Computed values

Task: estimate the r2SCAN + SOC result for holes in NaAu(SO4)2 [P21/c] (remark: The holes are so heavy that they may hop rather than move in bands, which the calculation assumes).
Answer: thermopower S with 1e+18 carriers/cm³ at 300 K 712 μV K⁻¹, thermopower S with 1e+19 carriers/cm³ at 300 K 514 μV K⁻¹, thermopower S with 1e+20 carriers/cm³ at 300 K 319 μV K⁻¹ and thermopower S with 1e+21 carriers/cm³ at 300 K 140 μV K⁻¹